compound  symmetry  method  result
Bi2MgTiO6  P1, triclinic  DFT-r2SCAN  refractive indices for light polarised (at θ = 16° from z and φ = −176° from x) 2.139; refractive indices for light polarised (at θ = 79° from z and φ = 53° from x) 2.240; refractive indices for light polarised (at θ = 78° from z and φ = −39° from x) 2.301
ScNbIr2Sb2  Pmn21  DFT-r2SCAN  refractive indices for light polarised (along a) 4.004; refractive indices for light polarised (along b) 3.984; refractive indices for light polarised (along c) 3.993
Cs3As5O9  P31m, trigonal  DFT-r2SCAN  refractive indices for light polarised (across c) 1.742; refractive indices for light polarised (along c) 1.626
Tb(HCO2)3  R3m, rhombohedral  DFT-r2SCAN  refractive indices for light polarised (across c) 1.727; refractive indices for light polarised (along c) 1.712
GaPSe2S2  P1, triclinic  r2SCAN and r2SCAN+rVV10  refractive indices for light polarised (at θ = 65° from z and φ = −91° from x) 2.406; refractive indices for light polarised (at θ = 76° from z and φ = 6° from x) 2.435; refractive indices for light polarised (at θ = 29° from z and φ = 123° from x) 2.515